First-principles data

Calculations on rhombohedral Lu6MoO12 with r²SCAN yield a unit cell volume (hexagonal axes, Z = 3) of 725.6 Å³ and a volume per atom of 12.73 Å³. Calculations on Ba2NaAuO4 (P4/mmm) with HSE yield a unit cell volume (8 atoms) of 133.6 Å³ and a volume per atom of 16.70 Å³. Calculations on TaNi12Si3 (Im-3m) with r²SCAN yield a volume of the unit cell of 346.2 Å³, a number of atoms in the cell of 32 and a volume per atom of 10.82 Å³. With r²SCAN, we obtain for Zr3Ga3Al (C2/m) a unit cell volume of 520.2 Å³ and a number of formula units Z of 4. Calculations on Cd5SeTe4 (R3m) with GGA-PBEsol yield a conventional cell volume (hexagonal axes) of 989.4 Å³ and a number of formula units Z of 3. Calculations on La3MnPO3Te (P4/nmm) with r²SCAN yield a cell volume V (Z = 2) of 370.1 Å³. Calculations on Fe4O5 (Cmcm) with r²SCAN (remark: doubtful) yield a conventional cell volume of 355.4 Å³ and a number of atoms in the cell of 36. With GFN1-xTB (tight binding), we obtain for In3Ga5P8 (R3m) a conventional cell volume (hexagonal axes) of 1133 Å³, a number of formula units Z of 3 and a volume per atom of 23.60 Å³. With EAM (force field), we obtain for Cu8Pt3 (C2/m) a volume of the conventional unit cell (22 atoms) of 261.9 Å³. With r²SCAN, we obtain for Mg2Hf5Zr3Zn2 (Imm2) a unit cell volume (24 atoms) of 511.6 Å³. Calculations on MgHg2ZnTe4 (R3m) with MACE-MPA-0 (machine-learned potential) yield a cell volume V (hexagonal axes, 48 atoms) of 1661 Å³. Calculations on SrSc2ZrO6 (Pmc21) with GGA-PBEsol yield a unit cell volume of 240.7 Å³, a number of formula units Z of 2 and a volume per atom of 12.03 Å³. With GGA-PBEsol, we obtain for ordered Cd0.75Zn0.25S (P3m1) a unit cell volume (8 atoms) of 185.8 Å³ and a volume per atom of 23.23 Å³. With GGA-PBEsol, we obtain for NiCo3 (Pmmm) a cell volume V (4 atoms) of 41.59 Å³. Calculations on DyCuSi (P63/mmc) with r²SCAN yield a conventional cell volume (6 atoms) of 110.4 Å³ and a volume per atom of 18.40 Å³. Calculations on Sr2ZrAu3Sb4 (P-4m2) with HSE yield a conventional cell volume of 260.9 Å³ and a number of formula units Z of 1. Calculations on Co3Ge (Pm-3m) with r²SCAN (remark: doubtful) yield a unit-cell volume (4 atoms) of 46.40 Å³. With r2SCAN+rVV10, we obtain for Er5As4Se (Immm) a cell volume of 465.2 Å³ and a number of atoms in the cell of 20. Calculations on CN (Pnnm) with GGA-PBEsol yield a cell volume (8 atoms) of 49.12 Å³ and a volume per atom of 6.140 Å³. Calculations on 6R-tantalum(IV) sulfide (R3m) with HSE06+D3(BJ) yield a cell volume V (hexagonal axes, 18 atoms) of 322.1 Å³. With MACE-MPA-0 (machine-learned potential), we obtain for RhNi2Mg3 (P4/mmm) a unit cell volume (6 atoms) of 87.44 Å³ and a volume per atom of 14.57 Å³. Calculations on TaWZr2C4 (P2/m) with GGA-PBEsol yield a unit cell volume of 91.95 Å³ and a number of formula units Z of 1. With HSE, we obtain for NiAs-type PtSn a unit-cell volume (Z = 2) of 80.58 Å³ and a volume per atom of 20.14 Å³. Calculations on rock salt gallium(III) phosphide (Fm-3m) with GFN1-xTB (tight binding) yield a volume of the unit cell (Z = 4) of 149.2 Å³. With GGA-PBEsol, we obtain for Ta3VN3 (Fmm2) a cell volume of 311.6 Å³ and a number of formula units Z of 4. With GGA-PBEsol, we obtain for Ga2AlN3 (P3m1) a volume of the conventional unit cell of 66.41 Å³ and a number of formula units Z of 1. Calculations on La5V2O12 (C2/m) with HSE yield a volume of the conventional unit cell of 559.4 Å³ and a number of formula units Z of 2. Calculations on Bi2SeTe2 (C2/m) with PBEsol+D3(BJ) yield a conventional cell volume of 300.6 Å³ and a number of formula units Z of 2. Calculations on CsLa2I5 (P4/mbm) with HSE06+D3 yield a conventional cell volume (16 atoms) of 625.4 Å³ and a volume per atom of 39.09 Å³. With MACE-MPA-0 (machine-learned potential), we obtain for Pb2NbSnS6 (P4/mmm) a unit cell volume (10 atoms) of 242.1 Å³. Calculations on Na6AsPO8 (P23) with PET-OMat-S (machine-learned potential) yield a volume of the unit cell (Z = 1) of 223.4 Å³ and a volume per atom of 13.96 Å³. Calculations on HoPt3 (Pm-3m) with r²SCAN yield a unit-cell volume (4 atoms) of 67.68 Å³ and a volume per atom of 16.92 Å³.